{"formula": "beta-B3O5Tl", "xc": "r2SCAN+rVV10", "formation energy per atom [eV/atom]": -2.36}
{"formula": "CsPSn", "sg": "P4/nmm", "xc": "DFT (PBEsol)", "formation energy per atom [eV/atom]": -0.04}